RPBE run on NiZn3 in P63/mmc, #194, (0001) face, slab: large (remark: relaxed again to a volume 8% larger than its try's) finished: adsorption energy of CO by RPBE = -1.20 eV